compound; space group; system; method; volume [Å^3/atom]
Cd5HgS5Te; P3m1, No. 156; at 4 GPa; HSE06; 25.5